Calculated properties

[PBEsol] ScBi3V2O9 (C2/m): volume of the unit cell (Z = 2) = 373.5 Å³, volume per atom = 12.45 Å³